DFT results

tetragonal Cs1 Na1 S1 (P4/nmm)
functional: DFT-PBEsol
volume of the conventional unit cell (6 atoms): 176.1 Å³